DFT results

Compound; Space group; Method; Remark; Result
triclinic MgNb₄O₁₀; P1; r2SCAN with spin–orbit coupling; The undoped crystal's own electrons and holes change the coefficient by 10 μV/K or more up to 10¹⁹ per cm³ at 600 K and up to 10²⁰ at 900 K, and the second set's often at heavier doping and lower temperature too. Those values, of which some even have their sign reversed, hang on the gap, and on giving electrons and holes the same relaxation time. r2SCAN usually makes a gap too narrow. HSE06 gives these bands a gap of 1.26 eV; "undoped Seebeck coefficient (300 K) -320 μV/K; undoped Seebeck coefficient (600 K) -219 μV/K; undoped Seebeck coefficient (900 K) -184 μV/K"
orthorhombic BaLaAuSe₂S; Cmcm; r2SCAN with spin–orbit coupling; -; undoped Seebeck coefficient (900 K) -228 μV/K
chalcopyrite ZnSiSb₂; -; HSE06 with spin–orbit coupling; -; "undoped Seebeck coefficient (600 K) -66 μV/K; undoped Seebeck coefficient (900 K) -75 μV/K"
half-Heusler NbIrGe; -; HSE06 with spin–orbit coupling; -; undoped Seebeck coefficient (900 K) -316 μV/K
orthorhombic BaMgSnSb₂; Cmc2₁; r2SCAN with spin–orbit coupling; The undoped crystal's own electrons and holes change the coefficient by 10 μV/K or more up to 10²¹ per cm³ at 300 K, up to 10²¹ at 600 K and up to 10²¹ at 900 K, and the second set's often at heavier doping and lower temperature too. Those values, of which some even have their sign reversed, hang on the overlap, and on giving electrons and holes the same relaxation time. r2SCAN can close a real gap. HSE06 gives these bands no gap; "undoped Seebeck coefficient (a, 300 K) -15 μV/K; undoped Seebeck coefficient (a, 600 K) -31 μV/K; undoped Seebeck coefficient (a, 900 K) -43 μV/K; undoped Seebeck coefficient (b, 300 K) 18 μV/K; undoped Seebeck coefficient (b, 600 K) 25 μV/K; undoped Seebeck coefficient (b, 900 K) 18 μV/K"
L12 HoAl₃; -; HSE; -; "undoped Seebeck coefficient (300 K) 0 μV/K; undoped Seebeck coefficient (600 K) 0 μV/K; undoped Seebeck coefficient (900 K) -1 μV/K"
SrCuScTe2S; Cmcm; HSE06 with spin–orbit coupling; -; "undoped Seebeck coefficient (a, 600 K) 63 μV/K; undoped Seebeck coefficient (a, 900 K) 20 μV/K; undoped Seebeck coefficient (b, 600 K) 63 μV/K; undoped Seebeck coefficient (b, 900 K) 91 μV/K; undoped Seebeck coefficient (c, 600 K) -372 μV/K; undoped Seebeck coefficient (c, 900 K) -309 μV/K"
monoclinic SrBiO₃; C2/m; r2SCAN with spin–orbit coupling; The undoped crystal's own electrons and holes change the coefficient by 10 μV/K or more up to 10¹⁸ per cm³ at 600 K and up to 10¹⁹ at 900 K, and the second set's often at heavier doping and lower temperature too. Those values, of which some even have their sign reversed, hang on the gap, and on giving electrons and holes the same relaxation time. r2SCAN usually makes a gap too narrow. HSE06 gives these bands a gap of 0.97 eV; "undoped Seebeck coefficient (best conducting, 300 K) -483 μV/K; undoped Seebeck coefficient (best conducting, 600 K) -244 μV/K; undoped Seebeck coefficient (best conducting, 900 K) -176 μV/K; undoped Seebeck coefficient (second, 300 K) 56 μV/K; undoped Seebeck coefficient (second, 600 K) 42 μV/K; undoped Seebeck coefficient (second, 900 K) 15 μV/K"
hexagonal YAuGe; P6₃mc; r2SCAN with spin–orbit coupling; The undoped crystal's own electrons and holes change the coefficient by 10 μV/K or more up to 10²⁰ per cm³ at 300 K, up to 10²⁰ at 600 K and up to 10²⁰ at 900 K, and the second set's often at heavier doping and lower temperature too. Those values, of which some even have their sign reversed, hang on the overlap, and on giving electrons and holes the same relaxation time. r2SCAN can close a real gap. HSE06 gives these bands no gap; "undoped Seebeck coefficient (300 K) -28 μV/K; undoped Seebeck coefficient (600 K) -17 μV/K; undoped Seebeck coefficient (900 K) -5 μV/K"
monoclinic Y₂Ag₂Te₃Se; Cm; HSE06 with spin–orbit coupling; -; "undoped Seebeck coefficient (600 K) 194 μV/K; undoped Seebeck coefficient (900 K) 87 μV/K"
tetragonal Sr₂CuGaO₃S; P4/nmm; r2SCAN with spin–orbit coupling; The undoped crystal's own electrons and holes change the coefficient by 10 μV/K or more up to 10¹⁸ per cm³ at 900 K, and the second set's often at heavier doping and lower temperature too. Those values hang on the gap, and on giving electrons and holes the same relaxation time. r2SCAN usually makes a gap too narrow. HSE06 gives these bands a gap of 2.05 eV; "undoped Seebeck coefficient (a, 600 K) -572 μV/K; undoped Seebeck coefficient (a, 900 K) -409 μV/K; undoped Seebeck coefficient (c, 600 K) -1035 μV/K; undoped Seebeck coefficient (c, 900 K) -692 μV/K"
orthorhombic Sc₄O₄Se₃; Amm2; r2SCAN with spin–orbit coupling; The undoped crystal's own electrons and holes change the coefficient by 10 μV/K or more up to 10¹⁸ per cm³ at 900 K, and the second set's often at heavier doping and lower temperature too. Those values hang on the gap, and on giving electrons and holes the same relaxation time. r2SCAN usually makes a gap too narrow. HSE06 gives these bands a gap of 1.39 eV; "undoped Seebeck coefficient (a, 600 K) -431 μV/K; undoped Seebeck coefficient (a, 900 K) -216 μV/K; undoped Seebeck coefficient (b, 900 K) 525 μV/K"